## Cu2O(SeO4) (C2/c)
r2SCAN results
NN Se–O separation: 1.64 Å
NN Cu–O separation: 1.92 Å